Simulation summary

Formula; Space group; System; Theory; Remark; Result
CsK2Sb2Br9; P-3m1; -; r2SCAN+rVV10; -; "Cs 5p electron count per atom (filled states) 6.0; centroid of the occupied Cs 5p PDOS (E_VBM = 0) -7.96 eV; K 3p electron count per atom (filled states) 6.0; centroid of the occupied K 3p PDOS (E_VBM = 0) -13.94 eV; Sb 5s electron count per atom (filled states) 1.9; centroid of the occupied Sb 5s PDOS (E_VBM = 0) -8.08 eV"
Ge2SiO6; C2/c; Sb_{Ge} center; r2SCAN with HSE06 band edges; -; "ZPL energy for hole capture by the 0 charge state 3.24 eV; relaxation energy for hole capture in charge state 0 1.88 eV; average phonon energy for hole capture in charge state 0 55 meV; classical activation energy for non-radiative capture of a hole by the defect with charge 0 0.25 eV; luminescence peak if a centre of charge 0 captures a hole radiatively 1.36 eV; PL band width W(300 K) for hole capture by the 0 state 0.85 eV"
RbLiHfS3; Cmcm; -; r2SCAN; -; gravimetric heat capacity at constant volume (298 K) 0.363 kJ/(kg K)
CaC2-type lanthanum carbide; -; -; r2SCAN; -; phonon energy ħω below which 50% of the resistivity ρ(77 K) arises 12 meV
RbC2O2; C2/m; -; OFR2; doubtful: it relaxed to a cell whose proportions differ from the given one's by over 8%; atomic volume 15.8 A^3/atom
Au2TeS; Cm; valence-band holes; HSE06 with spin–orbit coupling; -; "600 K Seebeck coefficient when doped to 1e+18 carriers per cubic centimeter -25 μV/K; 600 K Seebeck coefficient when doped to 1e+19 carriers per cubic centimeter -14 μV/K; 600 K Seebeck coefficient when doped to 1e+20 carriers per cubic centimeter 78 μV/K; 600 K Seebeck coefficient when doped to 1e+21 carriers per cubic centimeter 63 μV/K"
ZrAgSn2; P4/nmm; -; r2SCAN; -; bulk resistivity at room temperature 30.0 μΩ-cm
La2TeS2; P-3m1; valence-band holes; HSE06 with spin–orbit coupling; -; "300 K Seebeck coefficient when doped to 1e+18 carriers per cubic centimeter 454 μV/K; 300 K Seebeck coefficient when doped to 1e+19 carriers per cubic centimeter 268 μV/K; 300 K Seebeck coefficient when doped to 1e+20 carriers per cubic centimeter 137 μV/K; 300 K Seebeck coefficient when doped to 1e+21 carriers per cubic centimeter 62 μV/K"
Ba3Al2Sn2; Immm; -; r2SCAN; -; "largest phonon frequency in the Brillouin zone 370 cm⁻¹; ⟨ωph⟩ 119 cm⁻¹; Debye temperature from the first moment of the phonon density of states 229 K; widest gap in the phonon density of states 88 cm⁻¹; zero-point energy (ZPE) 22.2 meV atom⁻¹; gravimetric heat capacity at constant volume (298 K) 0.239 kJ/(kg K)"
Sc4Sb3Te; Cmmm; (010) surface; RPBE; on the Sc2SbTe side of (010), nearest to Sc, at a higher saddle than the lowest, with the bond at 1.29 Å; RPBE transition-state energy for N2 dissociation 2.19 eV
LiTl5O8; F-43m; -; Boltzmann equation in r2SCAN; -; "relative coherence contribution to the lattice thermal conductivity at 300 K (BTE, r2SCAN) 13.19 %; average relative linewidth ⟨Γ/ω⟩ at 300 K from the r2SCAN phonon Boltzmann equation 3.94 %"
K2Lu4TaNbO12; Cm; -; PBE0+SOC; -; atomic volume 13.5 A^3/atom
HgRe2O8; P-3; -; r2SCAN+rVV10; -; atomic volume 17.3 A^3/atom
Nb12MoO33; P1; -; r2SCAN; signs depend on the cell's orientation; "ionic contribution to the electro-optic coefficient r31 -0.48 pm/V; ionic contribution to the electro-optic coefficient r41 -0.56 pm/V; ionic contribution to the electro-optic coefficient r62 -0.48 pm/V; ionic contribution to the electro-optic coefficient r53 0.47 pm/V; ionic contribution to the electro-optic coefficient r21 0.23 pm/V; ionic contribution to the electro-optic coefficient r11 -0.22 pm/V"
amorphous germanium-oxygen (33.3 at.% Ge and 66.7 at.% O); -; B_{Ge} center, mean over sites, Fermi level at the valence band's top, against α-rhombohedral B and Ge; r2SCAN; "the same calculation in HSE06 failed its lab check; a learned potential made the glass"; "formation energy of the 0 charge state 0.26 eV; formation energy of the -1 charge state 1.56 eV"
half-Heusler MgNiBi; -; -; r2SCAN; -; bulk modulus 78 GPa